First-principles data

With PET-MAD-S 1.6 (machine-learned potential), we obtain for CsGaF4 (I-4m2) a unit cell volume (12 atoms) of 237.4 Å³.

With DFT-r2SCAN, we obtain for LiNiSn₂ (#164) a conventional cell volume (Z = 1) of 80.20 Å³.

With DFT-r2SCAN, we obtain for MnNi6Al (Fm-3m) a conventional cell volume of 353.6 Å³ and a number of atoms in the cell of 32.

With DFT-r2SCAN, we obtain for Ba₂Ir₃Al₉ (#15) a volume of the conventional unit cell of 1045 Å³, a number of formula units Z of 4 and a volume per atom of 18.66 Å³.

With DFT-PBE, we obtain for La₂ScTiO₆ (#87) a cell volume of 257.2 Å³ and a number of formula units Z of 2.

Calculations on alpha-WC with DFT-PBEsol yield a conventional cell volume of 20.57 Å³ and a number of formula units Z of 1.

Calculations on Ni₄RuTa₃Te₄ (#10) with r2SCAN+rVV10 yield a unit cell volume (48 atoms) of 916.8 Å³.

With DFT-PBEsol, we obtain for Ag₆SiSb (#25) a unit cell volume (8 atoms) of 139.2 Å³.